r²SCAN with HSE06 band edges predicts that a Zn-on-In substitution (ZnIn) in InF3 in R-3c (remark: further charges may be stable) has a zero-phonon line (ZPL) for electron capture at q = 0 of 2.99 eV, a relaxation energy for electron capture in charge state 0 of 1.40 eV, an avg. phonon energy (e⁻ capture at q = 0) of 65 meV, a lower limit of the Huang-Rhys parameter for electron capture at q = 0 of 21.5, a classical energy barrier to non-radiative electron capture by the defect in charge state 0 of 0.45 eV and an emission peak energy for radiative electron capture in charge state 0 of 1.59 eV.

r²SCAN+rVV10 with HSE06 band edges predicts that an As-on-Se substitution (AsSe) in SiSe2 in P21/c (site 4e at 0.42 0.17 0.4) has a ZPL energy for hole capture by the -1 charge state of 1.54 eV, a Franck–Condon relaxation energy on hole trapping by the -1 charge state of 0.32 eV, an average vibrational quantum for hole capture by a center of charge -1 of 43 meV, a classical activation energy for non-radiative capture of a hole by the defect with charge -1 of 1.16 eV, an emission maximum assuming radiative hole capture by a center of charge -1 of 1.22 eV and a full width at half maximum of the emission band at 300 K for hole capture at charge -1 of 0.34 eV.

r²SCAN with HSE06 band edges predicts that a Tb-on-Sr substitution (TbSr) in SrCuTeF in P4/nmm has a ZPL energy for hole capture by the 0 charge state of 1.62 eV, a Franck–Condon relaxation energy on hole trapping by the 0 charge state of 0.58 eV, an average vibrational quantum for hole capture by a center of charge 0 of 15 meV, a classical activation energy for non-radiative capture of a hole by the defect with charge 0 of 0.48 eV, an emission maximum assuming radiative hole capture by a center of charge 0 of 1.05 eV and a full width at half maximum of the emission band at 300 K for hole capture at charge 0 of 0.41 eV.

r²SCAN with HSE06 band edges predicts that a Mo-on-Sb substitution (MoSb) in LiSbF6 in R-3 has a ZPL energy for hole capture by the 0 charge state of 4.38 eV, a Franck–Condon relaxation energy on hole trapping by the 0 charge state of 1.37 eV, an average vibrational quantum for hole capture by a center of charge 0 of 73 meV, a Huang–Rhys factor (lower bound) for hole capture in the 0 charge state of 18.7 and an emission maximum assuming radiative hole capture by a center of charge 0 of 3.02 eV.

r²SCAN with HSE06 band edges predicts that the Ta vacancy (VTa) in Sr2YTaO6 in P21/c has a zero-phonon line (ZPL) for electron capture at q = -1 of 2.88 eV and a relaxation energy for electron capture in charge state -1 of 2.96 eV.

r²SCAN with HSE06 band edges gives the Sr vacancy (VSr) in SrY2O4 in Cmcm (remark: further charges may be stable) a zero-phonon line (ZPL) for electron capture at q = -1 of 3.18 eV, a relaxation energy for electron capture in charge state -1 of 1.19 eV, an avg. phonon energy (e⁻ capture at q = -1) of 44 meV, a lower limit of the Huang-Rhys parameter for electron capture at q = -1 of 27.2, a classical energy barrier to non-radiative electron capture by the defect in charge state -1 of 0.84 eV and an emission peak energy for radiative electron capture in charge state -1 of 1.99 eV.

r²SCAN with HSE06 band edges gives an O self-interstitial (O_i) in Mg3ZnO4 in P-43m (remark: further charges may be stable) a zero-phonon line (ZPL) for electron capture at q = +1 of 3.65 eV, a relaxation energy for electron capture in charge state +1 of 0.57 eV, an avg. phonon energy (e⁻ capture at q = +1) of 75 meV and an emission peak energy for radiative electron capture in charge state +1 of 3.07 eV.

HSE06 predicts that a Br-on-S substitution (BrS) in 2H-MoS2 in P63/mmc has a ZPL energy for hole capture by the 0 charge state of 0.91 eV, a Franck–Condon relaxation energy on hole trapping by the 0 charge state of 0.20 eV, an average vibrational quantum for hole capture by a center of charge 0 of 28 meV, a Huang–Rhys factor (lower bound) for hole capture in the 0 charge state of 7.3, a classical activation energy for non-radiative capture of a hole by the defect with charge 0 of 0.63 eV and an emission maximum assuming radiative hole capture by a center of charge 0 of 0.71 eV.

r²SCAN with HSE06 band edges gives a Li-on-Sr substitution (LiSr) in SrSnO3 in Cmcm (remark: further charges may be stable) a zero-phonon line (ZPL) for electron capture at q = 0 of 3.02 eV, a relaxation energy for electron capture in charge state 0 of 1.01 eV, an avg. phonon energy (e⁻ capture at q = 0) of 48 meV, a lower limit of the Huang-Rhys parameter for electron capture at q = 0 of 20.9, a classical energy barrier to non-radiative electron capture by the defect in charge state 0 of 0.99 eV and an emission peak energy for radiative electron capture in charge state 0 of 2.01 eV.

r²SCAN with HSE06 band edges gives Sm on Cd's site in MgCdSi2As4 in I-4 a ZPL energy for hole capture by the 0 charge state of 1.65 eV, a Franck–Condon relaxation energy on hole trapping by the 0 charge state of 0.29 eV, an average vibrational quantum for hole capture by a center of charge 0 of 15 meV, a classical activation energy for non-radiative capture of a hole by the defect with charge 0 of 1.58 eV, an emission maximum assuming radiative hole capture by a center of charge 0 of 1.36 eV and a full width at half maximum of the emission band at 300 K for hole capture at charge 0 of 0.29 eV.

r²SCAN with HSE06 band edges gives Al on Mg's site in CaMg3SiN4 in I41/a (site 16f at 0.03 0.09 0.56) a ZPL energy for hole capture by the 0 charge state of 3.53 eV, a Franck–Condon relaxation energy on hole trapping by the 0 charge state of 0.99 eV, an average vibrational quantum for hole capture by a center of charge 0 of 59 meV, a Huang–Rhys factor (lower bound) for hole capture in the 0 charge state of 16.7, a classical activation energy for non-radiative capture of a hole by the defect with charge 0 of 1.64 eV and an emission maximum assuming radiative hole capture by a center of charge 0 of 2.54 eV.

DD-RSH-CAM gives As vacancy in MgGeAs2 in I-42d a zero-phonon line (ZPL) for electron capture at q = 0 of 0.94 eV, a relaxation energy for electron capture in charge state 0 of 0.24 eV, an avg. phonon energy (e⁻ capture at q = 0) of 21 meV, a lower limit of the Huang-Rhys parameter for electron capture at q = 0 of 11.0, a classical energy barrier to non-radiative electron capture by the defect in charge state 0 of 0.53 eV and an emission peak energy for radiative electron capture in charge state 0 of 0.71 eV.